Calculated properties

With HSE, we obtain for Sc2TeSe [P63/mmc] an electronic density of states near the Fermi level (within about 0.4 eV) of 0.361 states/eV per atom.
Calculations on NbAgIn [Cmcm] with TM yield an electronic density of states near the Fermi level (within about 0.4 eV) of 0.923 states/eV per atom.
With r²SCAN, we obtain for the neutral point defect V_La in LaRhSi2 [P2_1/m] (32-atom simulation cell) an electronic density of states near the Fermi level (within about 0.4 eV) of 0.455 states/eV per atom.
Calculations on the point defect Cu_Ni in PdNi4In [F-43m] (3.12% Cu-doped) with GGA-PBEsol yield an electronic density of states near the Fermi level (within about 0.4 eV) of 1.175 states/eV per atom.